crystal & symmetry & method & result \\
\hline
Ti4Ru5Al & P4/mmm & r2SCAN & cell volume V (10 atoms) 142.4 Å³; volume per atom 14.24 Å³ \\
Mg2SnCdO4 & I4mm & PBEsol & cell volume V 202.6 Å³; number of formula units Z 2; volume per atom 12.66 Å³ \\